DFT results

tetragonal Cu3NS4 in I-42m, #121 / BEEF-vdW / unit cell volume (Z = 2) 263.2 Å³
rhombohedral Ga2AlB2N5 in R3m, #160 / PET-OMat-S (machine-learned potential) / unit cell volume (hexagonal axes) 276.0 Å³ / number of formula units Z 3 / volume per atom 9.200 Å³
FeRh2Al8 in Immm / r2SCAN / unit cell volume (22 atoms) 320.5 Å³ / volume per atom 14.57 Å³
orthorhombic In2GaS3 in Immm, #71 / PET-OMat-S (machine-learned potential) / unit cell volume 264.1 Å³ / number of atoms in the cell 12 / volume per atom 22.01 Å³
TiMoCoAl in F-43m / RPBE / unit cell volume 237.8 Å³ / number of formula units Z 4
CsBaBr3 in R3c / HSEsol / unit cell volume (hexagonal axes, 30 atoms) 1366 Å³
hcp Hf in P6_3/mmc, #194 / PBEsol / unit cell volume (2 atoms) 43.09 Å³
tetragonal Ir5Co4 in I4/mmm, #139 / PBEsol (remark: not the ground state) / unit cell volume 226.2 Å³ / number of atoms in the cell 18 / volume per atom 12.57 Å³
trigonal In5AlP5As in P3m1, #156 / r2SCAN / unit cell volume 303.2 Å³ / number of atoms in the cell 12 / volume per atom 25.26 Å³
rhombohedral Mg3NbSbO8 in R3m, #160 / PBEsol / unit cell volume (hexagonal axes) 466.3 Å³ / number of formula units Z 3
trigonal NiAs2O6 in P-31m, #162 / r2SCAN+rVV10 / unit cell volume (9 atoms) 86.49 Å³
In4HfGeSi2O14 in Cm / MACE-MPA-0 (machine-learned potential) / unit cell volume 592.1 Å³ / number of formula units Z 2 / volume per atom 13.46 Å³